DFT results

Task: estimate the r²SCAN result for W₃Fe [Cmmm].
Answer: tungsten 5d occupation number per atom 5.0, normalized first moment of the occupied W 5d projected density of states about EF -3.14 eV, iron 3d occupation number per atom 6.6 and normalized first moment of the occupied Fe 3d projected density of states about EF -2.79 eV

Q: What does r²SCAN give for Cu₄GeP₈ [I4₁/a]?
A: The copper 3d occupation number per atom is 9.7, the copper 3d band centre (filled states only, valence band top at zero) is -2.65 eV, the germanium 4s occupation number per atom is 1.3, the germanium 4s band centre (filled states only, valence band top at zero) is -9.67 eV, the germanium 4p occupation number per atom is 2.5 and the germanium 4p band centre (filled states only, valence band top at zero) is -5.23 eV.

Q: What does HSE give for ZnIn₂ZrN₄ [I4̄] (on the lattice of ZnSc2ZrN4)?
A: The lowest optical-branch frequency at the BZ center (negative for an imaginary mode) is 135.1 cm^-1.

Q: What does r2SCAN with HSE06 band edges give for Va_{Nb} in fergusonite yttrium orthoniobate [C2/c]?
A: The (2+/3+) level's depth below the conduction band minimum is 4.81 eV, the (0/2+) level relative to the valence band maximum is 1.32 eV, the (0/2+) level's depth below the conduction band minimum is 3.92 eV, the (-/0) level relative to the valence band maximum is 2.20 eV and the (-/0) level's depth below the conduction band minimum is 3.04 eV.

Task: estimate the r2SCAN+U result for AcFeHfO₅ [C2/c].
Answer: electron effective mass along [101] 11 mₑ

Task: estimate the r2SCAN+rVV10 result for C₂₄H₃₆N₂O₆S₂ [P1̄].
Answer: splitting of the top two valence bands 0.98 eV

Task: estimate the r²SCAN result for Ba₂LaIn₄B₄N₄ [R3m].
Answer: theoretical density 5.03 g/cm³, E_compound − E_competing phases 114 meV per atom, cohesive energy (E_coh) 5.07 eV/atom and total DOS at the Fermi energy 0.37 per eV per atom

Q: What does HSE give for the Be_{Ga}–Zn_{Ga} center in gallium mononitride (GaN) (remark: the host may rearrange around Be_Ga–Zn_Ga(+1))?
A: The binding energy (Be_{Ga}[0] + Zn_{Ga}[0] + h⁺ -> (Be_{Ga}–Zn_{Ga})[+], positive means attraction) is 0.86 eV.